Simulation summary

RhRu₄FeTi₂B₂ (No. 10) by r²SCAN => states at the Fermi level 0.38 per eV per atom
Bi₂AgTeS₃ (No. 166) by r2SCAN+rVV10 => quadrupole coupling size (S) 3.68 MHz, highest NQR line (S) 1.88 MHz
N₂H₈Se₂ (No. 38) by r2SCAN+rVV10 shifted to the HSE06 gap => refractive index at 589 nm (along a) 2.47, refractive index at 589 nm (along b) 1.83, refractive index at 589 nm (along c) 1.90
Eu3GdO4Cl4 (Pmm2) by r²SCAN => formation energy -3.01 eV per atom
Fe₃V (No. 225) by r²SCAN => plasma frequency 5.39 eV, rms Fermi velocity 5.22 ×10⁵ m/s, resistivity times mean free path 9.24 ×10⁻¹⁶ Ω m², spin polarisation of current 27 %
CoTi₄ (No. 87) by r²SCAN => shear modulus 52.0 GPa, Young's modulus 137 GPa, Poisson ratio 0.31, density 5.36 g/cm³, hydrostatic bulk modulus 122 GPa, universal anisotropy index 0.67
CrZnLa₂O₆ (11-20) (No. 148), 11.1 Å film by GGA-PBEsol => largest spin moment on one atom 2.086 μB
Ga₂La₃ (No. 15) by r²SCAN => nearest neighbours (Ga–Ga) 2.64 Å, nearest neighbours (La–Ga) 3.17 Å, nearest neighbours (La–La) 3.26 Å
Sc₂Ba₃O₅Br₂ (No. 139) by r2SCAN+rVV10 shifted to the HSE06 gap => onset of direct absorption at 1 per μm 5.48 eV, computed onset above band gap 0.24 eV, onset of direct absorption at 10 per μm 5.99 eV, direct absorption at 589 nm 0.00 per μm, efficiency of an ideal solar cell 0.5 μm thick by direct absorption 0.0 %
AgAl₂O₆P (No. 15) by r²SCAN => distance to the next valence band 0.00 eV
PtPd₄Sr (No. 65) by r²SCAN => resistivity times mean free path along worst axis 14.7 ×10⁻¹⁶ Ω m²
Sn₃CdS₃Se (No. 160), on the lattice of CdPb3S3Se by HSE => computed band gap 0.95 eV
alpha-Hg3S2Cl2 (I213) by r2SCAN+rVV10 => field gradient Vzz (S) -4.89 ×10²¹ V/m², field gradient's asymmetry (S) 0.00, quadrupole coupling size (S) 8.20 MHz, highest NQR line (S) 4.10 MHz, field gradient Vzz (Cl) -4.75 ×10²¹ V/m², field gradient's asymmetry (Cl) 0.00
Ag₅Y (No. 216) by r²SCAN => unscreened plasma energy of free electrons 3.99 eV, lowest plasmon 9.01 eV, plasmonic quality −ε1/ε2 at 633 nm 0.73, sunlight absorbed by an opaque piece 33 %, daylight through a 10 nm film 35 %, mean interband ε2 from 800 to 2500 nm 43
La9Sb5O5 (P4/n) by r2SCAN+rVV10 => interband ε2 (3 eV) 8.8, interband ε2 (5 eV) 6.9
Ga₂Co₂Ge (No. 164) by HSE12 => lowest optical phonon at the zone centre (negative if imaginary) 150.9 cm⁻¹